Sn(110) [I4_1/amd] on a SrN6(011) [Fddd] substrate was studied in r2SCAN+rVV10, where its shortest film–substrate distance equals 3.21 angstrom and its interfacial dipole energy equals 0.10 eV.
Within r2SCAN+U, Ni2Sc2O7 in Fd-3m, No. 227 is found to have a calculated minimum direct band gap of 1.16 eV.
PbHgS2 in Pmc2_1, No. 26 (on the lattice of CdHgS2) was studied in HSE, where its calculated E_g equals 1.4 eV.
BaBPO5 in P3_221, No. 154 was studied in r²SCAN, where its lattice thermal conductivity along the a axis at room temperature from the Boltzmann transport equation with r2SCAN equals 1.59 W m⁻¹ K⁻¹, its b-axis lattice thermal conductivity at room temperature from the Boltzmann transport equation with r2SCAN equals 1.59 W m⁻¹ K⁻¹, its lattice contribution to the c-axis thermal conductivity at room temperature from Boltzmann transport theory at the r2SCAN level equals 4.69 W m⁻¹ K⁻¹, its κ-weighted median phonon MFP (r2SCAN, BTE, 300 K) equals 12.1 nm, its isotopically pure average lattice thermal conductivity at room temperature (r2SCAN, BTE) equals 2.70 W m⁻¹ K⁻¹ and its four-phonon contribution to the total scattering rate of heat-carrying phonons at room temperature (BTE, r2SCAN) equals 14.8 %.